Pb6SeS5 (P-62m) | MACE-MPA-0 (machine-learned potential) | maximum zone-centre phonon frequency ω_max of the modelled cell: 208.1 cm⁻¹